Calculated properties

When β-GeS2 (P21/c) (on the r2SCAN+rVV10 structure) is calculated with r²SCANh, the calculated band gap is 3.40 eV. Experimentally, GeS2 (phase not stated) has a band gap of 3.4 eV.
When CsPrSe2 (#166) (start: r²SCAN) is calculated with GW (G0W0 from r²SCAN) (remark: 4f levels left out), the calculated band gap is 3.37 eV.
We ran WC on C40 tungsten silicide and found that its calculated band gap is 0.00 eV. Measurements on WSi2 (hexagonal, P6222) find a band gap of 0.4 eV (film, resistivity vs temperature).
When La6Sn2CO (#225) is calculated with r2SCAN, the calculated band gap is 0.00 eV.
We ran HSE03 on BaCu2S2 (#141) and found that its calculated band gap is 2.51 eV. Experiment gives BaCu2S2 (phase not stated) a band gap of 2.3 eV.
When TiMnTe4 (P-3m1) is calculated with rVV10, the calculated band gap is 0.00 eV.
We ran HSE06 on Ca2Pd3ZnAs4 (#115) and found that its calculated band gap is 0.00 eV.
When Ba2La2Sb2O (#139) is calculated with r²SCAN+rVV10, the calculated band gap is 0.00 eV.